B2 SrO
functional: PBE0, of the electrons alone, at long wavelengths
double refraction: 0.000
n: 1.970
measured: SrO (Fm-3m): refractive index 1.87 (at 589.3 nm, 293 K)